First-principles data

crystal	symmetry	method	spin polarisation at Fermi level [%]
rhombohedral Ba$_4$PuRu$_3$O$_{12}$ (barium plutonium ruthenium oxide)	R-3m, #166	r²SCAN+U	100